DFT results

Compound  Symmetry  Method  Vibrational Helmholtz energy A_vib at 50 K [meV atom⁻¹]  Vibrational Helmholtz energy A_vib at 100 K [meV atom⁻¹]  Vibrational Helmholtz energy A_vib at 200 K [meV atom⁻¹]  Vibrational Helmholtz energy A_vib at 298 K [meV atom⁻¹]  Vibrational Helmholtz energy A_vib at 600 K [meV atom⁻¹]  Vibrational Helmholtz energy A_vib at 1000 K [meV atom⁻¹]
Ag2CdGeS4  Pna21, #33  DFT (r2SCAN)  32  26  3  -31  -175  -426
KGdS2  R-3m, #166  r2SCAN+rVV10  31  27  9  -21  -154  -390
rocksalt KCl  Fm-3m, #225  r2SCAN+rVV10  22  17  -8  -44  -199  -464
CdI2-type VCl2  P-3m1, #164  r2SCAN+U+rVV10  38  35  20  -5  -124  -340
BiMgRuO6  P-31c, #163  DFT (r2SCAN)  66  65  56  41  -44  -211
HoSF  P4/nmm  DFT (r2SCAN)  41  39  25  1  -113  -323
C4H7NO4  P21, #4  r2SCAN+rVV10  214  213  208  200  155  60
FeN  F-43m, #216  DFT (r2SCAN)  68  67  59  44  -38  -203
Ba3Rh2HfO9  P-3m1, #164  DFT (r2SCAN)  52  50  38  18  -85  -278
Ba2YFeO6  Fm-3m, #225  r2SCAN+U  55  53  42  22  -76  -264
La(SeO4)F  C2/m, #12  DFT (r2SCAN)  64  61  48  27  -75  -265
GdZnPO  R-3m  DFT (r2SCAN)  43  40  26  2  -113  -323
ordered Hg0.25Zn0.75O  Pmn21, #31  DFT (r2SCAN)  53  49  35  12  -96  -296
CaAlB3O7  Cmme  DFT (r2SCAN)  112  112  108  100  48  -69
BaLa2PtO5  P4/mbm, #127  DFT (r2SCAN)  47  44  28  4  -112  -322
BeSiAsP  I212121, #24  DFT (r2SCAN)  63  62  53  37  -49  -219
L12 Pt3In  Pm-3m, #221  DFT (r2SCAN)  20  14  -13  -51  -213  -487
K2MnO4  Pnma  r2SCAN+U  58  54  38  13  -101  -308
KAs4O6(N3)  P6/mmm, #191  DFT (r2SCAN)  73  70  56  34  -66  -254
Nb2RuB2  P4/mnc  DFT (r2SCAN)  61  60  51  34  -55  -230
Li8NbO6  P-1, #2  DFT (r2SCAN)  76  76  71  59  -11  -157
Ag2Sc2HfS6  P-31m, #162  DFT (r2SCAN)  34  30  11  -19  -152  -387
Mo(PO4)F  C2/m  r2SCAN+U  87  85  77  63  -13  -165
La3WO6(BO3)  P63, #173  DFT (r2SCAN)  72  70  59  41  -49  -222